First-principles data

Formula  Space group  Method  States at the Fermi level per eV per atom of its element (Ca 3d)  States at the Fermi level per eV per atom of its element (In 5s)  States at the Fermi level per eV per atom of its element (In 5p)  States at the Fermi level per eV per atom of its element (Bi 6s)  States at the Fermi level per eV per atom of its element (Bi 6p)
intermetallic CaIn3Bi4  #12  r2SCAN+rVV10  0.29  0.11  0.23  0.036  0.49